Calculated properties

Q: What does r2SCAN give for Sc$_{5}$Bi$_{3}$ (#193)?
A: The formation energy relative to the convex hull is 23 meV per atom, the atomization energy per atom is 4.06 eV atom⁻¹, the N(E$_{F}$) is 0.62 per eV per atom, the band value of the electronic specific heat coefficient is 11.68 mJ/(mol K²), the mass density is 7.27 g/cm³ and the energy of formation including the spin-orbit interaction is -0.652 eV atom⁻¹.

Q: What does PBEsol+DMFT give for AlNb$_{3}$ (#71)?
A: The electronic specific-heat coefficient γ is 10.696 mJ/(mol K²).
When AlNb3 (Pm-3n) is measured, the Sommerfeld coefficient is 32 mJ/(mol K²).

Task: estimate the PBEsol+DMFT result for Ni$_{4}$Al$_{3}$ (#139).
Answer: electronic specific-heat coefficient γ 12.705 mJ/(mol K²)

Q: What does PBEsol+DMFT give for Ti$_{2}$Cr$_{2}$C$_{3}$N (#166)?
A: The electronic specific-heat coefficient γ is 13.072 mJ/(mol K²).

Q: What does PBEsol+DMFT give for Zr$_{3}$Ti$_{2}$VCu$_{2}$ (#5)?
A: The electronic specific-heat coefficient γ is 36.104 mJ/(mol K²).

Q: What does r2SCAN give for VMo$_{6}$ (#166)?
A: The formation energy relative to the convex hull is 2 meV per atom, the atomization energy per atom is 5.56 eV atom⁻¹, the N(E$_{F}$) is 0.50 per eV per atom, the band value of the electronic specific heat coefficient is 8.19 mJ/(mol K²) and the mass density is 9.72 g/cm³.

Task: estimate the r2SCAN result for In$_{3}$Ga$_{3}$Sn (#148).
Answer: formation energy relative to the convex hull 108 meV per atom, atomization energy per atom 2.60 eV atom⁻¹, N(E$_{F}$) 0.36 per eV per atom, band value of the electronic specific heat coefficient 5.95 mJ/(mol K²), mass density 6.71 g/cm³ and energy of formation including the spin-orbit interaction 0.109 eV atom⁻¹

Task: estimate the r2SCAN+U+rVV10 result for TlV$_{2}$Cl$_{6}$ (#12).
Answer: formation energy relative to the convex hull 28 meV per atom, N(E$_{F}$) 0.37 per eV per atom, band value of the electronic specific heat coefficient 7.83 mJ/(mol K²), mass density 3.60 g/cm³ and energy of formation including the spin-orbit interaction -1.435 eV atom⁻¹

Task: estimate the r2SCAN result for ScAg$_{2}$ (#139).
Answer: constant-volume heat capacity (Cv, 50 K) 29.4 J/(mol K), constant-volume heat capacity (Cv, 100 K) 54.3 J/(mol K), constant-volume heat capacity (Cv, 200 K) 68.4 J/(mol K), constant-volume heat capacity (Cv, 298 K) 71.7 J/(mol K), constant-volume heat capacity (Cv, 600 K) 74.1 J/(mol K) and constant-volume heat capacity (Cv, 1000 K) 74.7 J/(mol K)

Q: What does r2SCAN give for Y$_{4}$GeSe$_{2}$S (#10)?
A: The formation energy relative to the convex hull is 8 meV per atom, the atomization energy per atom is 5.47 eV atom⁻¹, the N(E$_{F}$) is 0.32 per eV per atom, the band value of the electronic specific heat coefficient is 6.16 mJ/(mol K²) and the mass density is 5.40 g/cm³.

Q: What does r2SCAN give for Zr$_{2}$Ni (#62)?
A: The formation energy relative to the convex hull is 34 meV per atom, the atomization energy per atom is 5.62 eV atom⁻¹, the N(E$_{F}$) is 0.73 per eV per atom, the band value of the electronic specific heat coefficient is 5.16 mJ/(mol K²) and the mass density is 7.02 g/cm³.
Experimentally, Zr2Ni (CuAl2 type, I4/mcm) has a Sommerfeld coefficient of 14.55 mJ/(mol K²). Experimentally, Zr2Ni (I4/mcm) has a density of 7.234 g/cm³ (single crystal, 293 K).

Task: estimate the r2SCAN result for CoPt$_{2}$Zn (#47).
Answer: formation energy relative to the convex hull 21 meV per atom, atomization energy per atom 4.75 eV atom⁻¹, N(E$_{F}$) 0.36 per eV per atom, band value of the electronic specific heat coefficient 3.40 mJ/(mol K²), mass density 15.4 g/cm³ and energy of formation including the spin-orbit interaction -0.340 eV atom⁻¹

Q: What does PBEsol+DMFT give for Ba2CaCu2Tl2O8 (I4/mmm) (at 8 GPa)?
A: The electronic specific-heat coefficient γ is 4.39 mJ/(mol K²).

Task: estimate the PBEsol+DMFT result for Sc$_{2}$Rh$_{6}$B (#225).
Answer: electronic specific-heat coefficient γ 15.687 mJ/(mol K²)

Q: What does r2SCAN, harmonic give for SrZn$_{5}$ (#191)?
A: The first phonon band gap edge ratio from r2SCAN (upper/lower, 1 when there is no gap) is 1, the zero-point energy (ZPE) calculated with r2SCAN is 22.7 meV per atom and the vib. entropy (298 K, r2SCAN) is 240.6 J/(mol K).

Task: estimate the PBEsol+DMFT result for the (1 0 0) facet of LaCoSb$_{2}$ (#129) (thickness t = 10.9 Å).
Answer: electronic specific-heat coefficient γ 17.056 mJ/(mol K²)

Task: estimate the r2SCAN result for BaY$_{3}$(BO$_{3}$)$_{4}$ (#155).
Answer: formation energy relative to the convex hull 77 meV per atom, atomization energy per atom 6.79 eV atom⁻¹, N(E$_{F}$) 0.46 per eV per atom, band value of the electronic specific heat coefficient 21.4 mJ/(mol K²) and mass density 3.98 g/cm³

Task: estimate the PBEsol+DMFT result for trigonal Nb2SSeTe2 (P3m1) (P3m1 configuration, 8% heteroatomic pairs).
Answer: electronic specific-heat coefficient γ 19.932 mJ/(mol K²)

Task: estimate the PBEsol+DMFT result for Ba$_{2}$TiS$_{2}$Te$_{2}$ (#139) (lattice parameters set to Ba$_{2}$ZrS$_{2}$Te$_{2}$ values).
Answer: electronic specific-heat coefficient γ 2.632 mJ/(mol K²)

Task: estimate the PBEsol+DMFT result for MgNi$_{2}$Al (#123).
Answer: electronic specific-heat coefficient γ 5.708 mJ/(mol K²)

Task: estimate the PBEsol+DMFT result for VAu (R-3m).
Answer: electronic specific-heat coefficient γ 11.306 mJ/(mol K²)

Q: What does PBEsol+DMFT give for Nb$_{3}$In (#194)?
A: The electronic specific-heat coefficient γ is 12.572 mJ/(mol K²).

Q: What does r2SCAN give for HoNiC$_{2}$ (#38)?
A: The formation energy relative to the convex hull is 0.0 meV per atom, the N(E$_{F}$) is 0.25 per eV per atom, the band value of the electronic specific heat coefficient is 2.40 mJ/(mol K²) and the mass density is 8.67 g/cm³.

Task: estimate the r2SCAN result for Ag$_{4}$BrF$_{3}$ (#65).
Answer: formation energy relative to the convex hull 36 meV per atom, atomization energy per atom 2.88 eV atom⁻¹, N(E$_{F}$) 0.017 per eV per atom, band value of the electronic specific heat coefficient 0.32 mJ/(mol K²) and mass density 7.01 g/cm³

Q: What does r2SCAN+U give for PbCuIrO$_{5}$ (#12)?
A: The formation energy relative to the convex hull is 18 meV per atom, the N(E$_{F}$) is 0.16 per eV per atom, the band value of the electronic specific heat coefficient is 3.04 mJ/(mol K²), the mass density is 9.51 g/cm³ and the energy of formation including the spin-orbit interaction is -0.984 eV atom⁻¹.

Task: estimate the r2SCAN+rVV10 result for amorphous Si$_{34.4}$Ba$_{6.1}$O$_{28.6}$N$_{30.9}$ (remark: a learned potential made the glass).
Answer: vibrational entropy at 300 K 1.71 k_B per atom and vibrational zero-point energy 101 meV per atom

Q: What does PBEsol+DMFT give for PtPd2 (Cmcm) (on the lattice of PtNi2)?
A: The electronic specific-heat coefficient γ is 10.293 mJ/(mol K²).

Task: estimate the PBEsol+DMFT result for SrCaCo$_{4}$N$_{4}$ (#97).
Answer: electronic specific-heat coefficient γ 5.55 mJ/(mol K²)

Q: What does PBEsol+DMFT give for TiVN (#14)?
A: The electronic specific-heat coefficient γ is 4.671 mJ/(mol K²).

Q: What does r2SCAN give for Ce$_{2}$Pd$_{2}$Cd (#127)?
A: The formation energy relative to the convex hull is 0.0 meV per atom, the atomization energy per atom is 4.17 eV atom⁻¹, the N(E$_{F}$) is 0.86 per eV per atom, the band value of the electronic specific heat coefficient is 10.10 mJ/(mol K²) and the mass density is 8.44 g/cm³.

Q: What does r2SCAN give for BaIrGa3 (P-1)?
A: The formation energy relative to the convex hull is 45 meV per atom, the atomization energy per atom is 4.08 eV atom⁻¹, the N(E$_{F}$) is 0.21 per eV per atom, the band value of the electronic specific heat coefficient is 2.40 mJ/(mol K²), the mass density is 7.41 g/cm³ and the energy of formation including the spin-orbit interaction is -0.543 eV atom⁻¹.

Q: What does PBEsol+DMFT give for RhCo$_{6}$ (#12) (under biaxial strain of +1% in the (001) plane)?
A: The electronic specific-heat coefficient γ is 104.02 mJ/(mol K²).